[DFT-r2SCAN] Ca3Pd4Si2 (space group C2/m): energy above the hull (EAH) = 74 meV atom⁻¹, cohesive energy (E_coh) = 4.32 eV atom⁻¹, density of states at the Fermi energy = 0.45 per eV per atom, bare Sommerfeld coefficient = 9.54 mJ/(mol K²), ρ_calc = 5.39 g/cm³
[DFT-r2SCAN] PuB6 (space group Pm-3m): 50 K vibrational entropy = 11.9 J/(mol K), 100 K vibrational entropy = 28.7 J/(mol K), 200 K vibrational entropy = 59.5 J/(mol K), 298 K vibrational entropy = 91.0 J/(mol K), 600 K vibrational entropy = 174.3 J/(mol K), 1000 K vibrational entropy = 252.7 J/(mol K)